Simulation summary

[r2SCAN+rVV10] Na4CaGe2Se6 in C2: calculated E_gap = 2.30 eV
[r²SCAN] Sr2ScVO6 in Fm-3m: calculated E_gap = 1.61 eV
[HSE06] Sr8BeMn3Ge8O4S24 in I-4: calculated E_gap = 3.36 eV
[r²SCAN] Rb2ZrMo3O12 in C2/c: calculated E_gap = 4.02 eV
[QSGW with the vertex] thallium bismuth sulfide in R-3m, lattice parameters and atomic positions from r2SCAN+rVV10: calculated E_gap = 0.97 eV [experiment: band gap = 0.4 eV]
[HSE06] Ag2OF in Imma: calculated E_gap = 0.98 eV
[HSE06] AgPaV2O8 in P-3m1: calculated E_gap = 4.04 eV
[HSE06] ScGaBr4 in C2/m: calculated E_gap = 2.00 eV
[GW (G0W0 from r2SCAN)] MgHg2Te3 in Cc: calculated E_gap = 1.21 eV
[HSE06] LaSmCr2O8 in I-4m2 (remark: 4f levels left out): calculated E_gap = 2.17 eV
[HSE06] ordered AlP0.6Sb0.4 in R3m: calculated E_gap = 0.79 eV
[HSE06] RbKSnO3 in C2/c: calculated E_gap = 3.84 eV
[HSE06] YInGe2O7 in C2, -1% biaxial strain in the (001) plane: calculated E_gap = 4.84 eV
[HSE06] PdAu2F8 in P21/c: calculated E_gap = 3.35 eV
[HSE06] S in Fddd: calculated E_gap = 2.58 eV [experiment: S (native sulfur, Fddd): band gap = 2.6 eV (approximate)]
[HSE06] Na2TlGdCl6 in P21: calculated E_gap = 5.44 eV
[r²SCAN] Y2Zn2Ga in Cmmm: calculated E_gap = 0.00 eV
[HSE06] alpha-Gd2NCl3: calculated E_gap = 4.73 eV
[G0W0 with spin-orbit coupling] SrTeSe3 in P212121: calculated E_gap = 1.12 eV
[r2SCAN+rVV10] Ag2NiCu in P4/mmm: calculated E_gap = 0.00 eV
[r²SCAN] Ca3Ni4B4N3 in I4/mmm: calculated E_gap = 0.00 eV
[HSE12+SOC] Zr3Mo in P4/nmm: calculated E_gap = 0.00 eV
[HSE06] RbMo3Te3 in P6_3/m: calculated E_gap = 0.00 eV
[r²SCAN] VMoN2 in Pmma: calculated E_gap = 0.00 eV
[r²SCAN] Ca2CuSn in P4/mmm: calculated E_gap = 0.00 eV
[HSE06] C13H17ClN4O in P-1: calculated E_gap = 3.53 eV
[r²SCAN] MgRhAuZn in F-43m: calculated E_gap = 0.00 eV
[PBEsol] PbP2O6 in P-31m, at 7.5 GPa: calculated E_gap = 3.63 eV
[HSE06] SrS3O10 in P2_1/c: calculated E_gap = 7.22 eV
[revPBE0] ordered Zr0.6Hf0.4S1.4Se0.6 in P3m1: calculated E_gap = 1.51 eV
[HSE06] RbSbO2 in C2/c: calculated E_gap = 3.22 eV
[HSE06] Ni3Ti(PO4)4 in Pm: calculated E_gap = 0.67 eV